Q: What does vdW-DF3-opt1 give for Ga2IrBa(11-20) (space group R-3m) (4.3 Å film) (remark: doubtful: it includes the strain energy of another functional's geometry)?
A: The E_surf is 0.90 J/m2.

Q: What does r2SCAN meta-GGA give for GdSi62P(10-11) (space group R3m) (remark: may be polar)?
A: The E_surf is 1.35 J/m2.

Q: What does r2SCAN meta-GGA give for the (100) surface of NdMnGeH (space group P4/nmm) (ending in NdMnGeH over NdMnGeH)?
A: The E_surf is 1.53 J/m2.

Q: What does r2SCAN meta-GGA give for CrSr3N3(10-11) (space group P63/m) (top layer Sr, then Sr and N)?
A: The E_surf is 0.82 J/m2.